Task: estimate the r2SCAN result for Lu8NiGe3O20 (#1).
Answer: total spin moment 0.00 μB/formula unit

Task: estimate the r2SCAN+rVV10 result for CoIr2S4 (#227).
Answer: total spin moment 0.00 μB/formula unit

Q: What does r2SCAN give for CaPd2Sn (P63/mmc)?
A: The total spin moment is 0.00 μB/formula unit.

Q: What does PBEsol give for TaTi2O6 (#149) (remark: another spin order may be lower)?
A: The total spin moment is 0.73 μB/formula unit.

Q: What does r2SCAN give for LaPt3Si (#99)?
A: The total spin moment is 0.00 μB/formula unit.

Task: estimate the optB86b-vdW result for NaLiMgTe2 (#156).
Answer: total spin moment 0.00 μB/formula unit

Task: estimate the r2SCAN result for Ba4CaGe (#166).
Answer: total spin moment 0.00 μB/formula unit

Task: estimate the PBE0 result for SrCaHf2O6 (Imm2).
Answer: total spin moment 0.00 μB/formula unit